rVV10 predicts that S substituting for Se in CrSeI (P21/m) (1 in 8) has a substitution energy of -0.45 eV.

HSE06 predicts that BiGeTe3 (P-31m) has a volume of 36.5 Å³/atom.

r²SCAN gives As2O5 (P212121) (at 300 K) a cubic forces at classical thermal displacements percent of harmonic of 13, a four phonon percent of heat carrying phonons scattering of 19 and a tunnelling percent of conductivity of 9.

v2-sregTM gives Cu2O3Sr (Pmmn) ((010)-plane biaxial strain: -0.8%) a density of states within about 0.4 eV of the Fermi level of 0.302 states/eV per atom.

HSE06 predicts that MgFeTeO6 (P312) has a calculated least direct gap of 1.96 eV and a calculated band gap with spin-orbit coupling of 1.84 eV.

r²SCAN predicts that Zr3Al2N (P4132) (remark: metallic, and in good metals electrons carry most of the heat) has a bulk over shear modulus of 1.62, a longitudinal sound speed of 6.93 km/s, a transverse sound speed of 4.04 km/s, a mean sound speed of 4.48 km/s, a Debye temperature of 521 K and a minimum lattice thermal conductivity of 1.3 W/(m K).

r²SCAN gives CaCu8Zn4 (I4/mmm) a resistivity times mean free path along worst axis of 11.8 ×10⁻¹⁶ Ω m².

r²SCAN predicts that CKNO (R3m) has a volume of 19.8 Å³/atom.

r²SCAN gives Ca3Pd4Zr (P4/mmm) a reflectance (450 nm) of 46 %, a reflectance (550 nm) of 58 %, a reflectance (633 nm) of 68 % and a reflectance (650 nm) of 69 %.

r²SCAN+rVV10 gives O2Te (P-1) a hole density of states mass of 5.2 m_e, an effective density of valence states at 300 K of 2.9e+20 per cm³ and a distance to the next valence band of 0.23 eV.

r²SCAN+rVV10 predicts that the spinel-type ZnAl2O4(001)/Zn(0001) interface has a spacing of 2.72 Å.

r²SCAN predicts that LaMg6Zn6 (Immm) has an elastic constant (C44) of 41.3 GPa, an elastic constant (C55) of 46.9 GPa and an elastic constant (C66) of 42.7 GPa.

r²SCAN+rVV10 predicts that CsNdS2 (P63/mmc) has a vibrational free energy (50 K) of 26 meV/atom, a vibrational free energy (100 K) of 21 meV/atom, a vibrational free energy (200 K) of -2 meV/atom, a vibrational free energy (298 K) of -37 meV/atom, a vibrational free energy (600 K) of -185 meV/atom and a vibrational free energy (1000 K) of -442 meV/atom.

HSE06 gives Mn2O9Sr3Ti (P-3m1) an electronic permittivity of 6.13, a refractive index of 2.48, a birefringence of 0.001, a reflectance below the gap of 0.180 and an electronic polarisability of 25.5 Å³ per formula unit.

rVV10 predicts that Hf4NbS8Te2 (P3m1) (+2% uniaxial strain along [11-20]) has a volume of 24.0 Å³/atom.

r²SCAN gives AgPt2O2 (Imma) a magnetic moment of 0.00 μB/atom.